Calculated properties

| Crystal | Space group | System | Functional | Remark | Calculated VBM–CBM gap [eV] | expt. |
|---|---|---|---|---|---|---|
| Cu$_{2}$MnSnTe$_{4}$ | #121 | - | HSE | - | 0.81 | - |
| MgCd$_{2}$Hg$_{2}$Te$_{5}$ | #44 | (010) slab, film thickness 4.6 Å | optB88-vdW | - | 1.87 | - |
| C$_{11}$H$_{7}$Br$_{2}$N$_{5}$O$_{6}$ | #2 | - | HSE | - | 2.29 | - |
| Nb$_{3}$SeIBr$_{3}$Cl$_{3}$ | #156 | - | HSE | - | 1.63 | - |
| Na$_{3}$Pr$_{2}$HoSe$_{6}$ | #12 | - | r²SCAN+rVV10 | 4f levels left out | 2.10 | - |
| BaZr0.2Si0.8(PO4)2 | C2/m | random alloy | HSE | - | 6.31 | - |
| C$_{13}$H$_{9}$BrN$_{4}$ | #9 | - | HSE | - | 3.75 | - |
| scheelite-type sodium metaperiodate | - | - | HSE | - | 4.10 | - |
| HfPt2S3Se3 | P3m1 | - | HISS | - | 1.14 | - |
| Mn$_{5}$Te$_{4}$ | #87 | ferromagnetically ordered | GGA-PBEsol | doubtful: it relaxed to a cell whose proportions differ from the given one's by over 8% | 0.00 | - |
| CdHg$_{3}$ZnS$_{5}$ | #160 | at a pressure of 2 GPa | GW (G0W0@r²SCAN) | - | 0.78 | - |
| barium indium niobate | #225 | - | HSE | - | 5.12 | - |
| TiIrP | #62 | - | HSE | - | 0.00 | - |
| SiBCNH3Cl5 | P21/m | - | HSE | - | 6.28 | - |
| NiAs-type magnesia | #194 | - | LDA | - | 4.67 | MgO (rocksalt, Fm-3m): band gap = 7.77 eV (300 K) |
| RbTlCuBr$_{6}$ | #1 | - | HSE | - | 2.03 | - |